Calculated properties

Formula, Space group, System, experiment, Method, Calculated bandgap energy [eV]
Y6InBiO2, "Fm-3m, no. 225", -, -, TPSS, 0.00
Rh2PtBi4, Fdd2, -, -, DFT-r2SCAN, 0.00
LaAgAsF, P4/nmm, -, -, DFT-HSE06, 0.40
SrCuNi2F8, Cmmm, -, -, DFT-HSE06, 4.54
In4GaAlN3As3, "Cm, no. 8", at 15 GPa, -, DFT-PBEsol, 0.00
Zn4Si2O7(OH)2·H2O, Imm2, -, -, DFT-r2SCAN, 3.83
NaNbO3, Pm-3m, -, band gap = 3.29 eV (cubic perovskite), DFT (LDA), 1.62
BaCaAu2As2, "P-3m1, no. 164", -, -, HSEsol+SOC, 0.00